Within DFT-r2SCAN, famatinite-type Cu$_3$AsSe$_4$ is found to have an rms vibrational amplitude of copper along a single axis at T = 298 K of 0.128 Å, an rms vibrational amplitude of arsenic along a single axis at T = 298 K of 0.095 Å and an rms vibrational amplitude of selenium along a single axis at T = 298 K of 0.105 Å.
Ba4 Fe1 O8 Ta1 (Cmmm, no. 65) was studied in r2SCAN+U, where its rms vibrational amplitude of barium along a single axis at T = 298 K equals 0.081 Å, its rms vibrational amplitude of iron along a single axis at T = 298 K equals 0.071 Å, its rms vibrational amplitude of tantalum along a single axis at T = 298 K equals 0.059 Å and its rms vibrational amplitude of oxygen along a single axis at T = 298 K equals 0.090 Å.